Calculated properties

When Sr₂PdAu₃Ga₄ (space group P-4m2) is calculated with r²SCAN, the shear modulus G is 23.0 GPa, the elastic modulus is 62.8 GPa, the ν is 0.37, the crystal density is 9.09 g/cm³, the K is 78.8 GPa and the elastic anisotropy index Aᵁ is 1.0.